CsZn4AsP2 [P4/mmm] was studied in HSE06, where its calculated energy band gap equals 0.94 eV.
Within r²SCAN, Li9Hg [R-3m] is found to have a cell volume per atom of 19.2 Å3/atom.
Within r²SCAN, trigonal Rb2GeF6 is found to have a static dielectric constant ε_0 of 5.8.
Within r²SCAN+rVV10, MnFe3Se4 [I-42m] is found to have a calculated minimum direct band gap of 0.51 eV.